r2SCAN gives ZnIr4Ca2P3 (space group P-4m2, tetragonal) an ε″ (interband, 3 eV) of 12 and an ε″ (interband, 5 eV) of 7.9.
r²SCAN+U predicts that IrScFeO6 (space group P-31c, trigonal) (300 K) has a heat-carrier mean free path (median) of 38 nm, a median velocity of the phonons responsible for heat conduction of 3.2 km/s and a κ-weighted median phonon relaxation time of 10 ps.
HSE06 gives Sn vacancy in Ti2Pt2SnSi (space group Pm) (site 1b at 0.37 0.5 0.62) (remark: further charges may be stable) an E(+2/+1) - E_VBM of 0.31 eV, an E_CBM - E(+2/+1) of 1.13 eV, an E(+1/0) - E_VBM of 0.67 eV, an E_CBM - E(+1/0) of 0.77 eV, an E(0/-1) - E_VBM of 0.71 eV and an E_CBM - E(0/-1) of 0.72 eV.
r²SCAN+rVV10 gives In(SH)Se (space group Cmc21) a hole effective mass along a of 0.24 m₀, a hole effective mass along [001] of 2.9 m₀ and an effective hole mass parallel to b of 14 m₀.
r²SCAN+U gives IrNiSr3O6 (space group R-3c, rhombohedral) a formation energy of -2.23 eV/atom.
r²SCAN+U predicts that NiCuF4 (space group Pc, monoclinic) has an elastic shear modulus of 34.2 GPa, a modulus of elasticity in tension of 92.2 GPa, a Poisson's ratio σ of 0.35, a ρ of 4.93 g/cm3, a bulk modulus (K) of 99.0 GPa and a universal elastic anisotropy index of 0.83.
r2SCAN gives Fe2MgSr4O6S2 (space group P-4m2, tetragonal) (600 K) a heat-carrier mean free path (median) of 11 nm, a median velocity of the phonons responsible for heat conduction of 2.7 km/s and a κ-weighted median phonon relaxation time of 3.5 ps.
revTPSS gives Ga2Ta5Si (space group I4/mcm, tetragonal) a magnetic moment of 0.00 μ_B/atom.
RPA, on RPBE's structures gives the (010) face of PbNi2Zr2 (space group Cmmm, orthorhombic) (sites: 1) a ΔE_Cl* (RPA) of -2.31 eV, a RPA adsorption energy of OH of -1.81 eV and an atomic chlorine adsorption energy minus OH adsorption energy within the random-phase approximation (RPA) of -0.50 eV.
r²SCAN with HSE06 band edges predicts that the H_i defect in ordered ZnSe0.5S0.5 (space group P3m1, trigonal) (growth conditions most conducive to defect formation) has a formation energy (charge +1, Fermi level at VBM) of 0.74 eV and a formation energy (charge -1, Fermi level at VBM) of 4.04 eV.
r2SCAN gives B3AsO6 (space group C2, monoclinic) (300 K) a frequency below which phonons contribute 50% of κL in 100 nm grains of 125 cm⁻¹ and a frequency below which phonons contribute 90% of κL in 100 nm grains of 545 cm⁻¹.
HSE06 gives ordered Ga0.5Al0.5As (space group P21/m, monoclinic) a computed VBM–CBM gap of 0.84 eV.